Simulation summary

cubic LiScIrSb (F-43m) by r²SCAN => conventional cell volume (Z = 4) 264.0 Å³
Si5C3 (P3m1) by GFN1-xTB (tight binding) => conventional cell volume (8 atoms) 108.7 Å³
Na2BaMnV2O8 (P-3) by r2SCAN+U => conventional cell volume 191.5 Å³, number of atoms in the cell 14, volume per atom 13.68 Å³
rhombohedral Hf2Zr3O10 (R-3m) by PBEsol => conventional cell volume (hexagonal axes) 482.5 Å³, number of formula units Z 3, volume per atom 10.72 Å³
orthorhombic Cs2Sb (Pnma) by r2SCAN+rVV10 => conventional cell volume (24 atoms) 1134 Å³
CaMg2AlN3 (P63mc) by r²SCAN => conventional cell volume (Z = 2) 173.3 Å³
CsAgRuCl6 (C2) by r2SCAN+rVV10 => conventional cell volume (18 atoms) 564.3 Å³
Sr4PBiS (I4mm) by MACE-MPA-0+D3(BJ) (machine-learned potential) => conventional cell volume (14 atoms) 479.6 Å³, volume per atom 34.25 Å³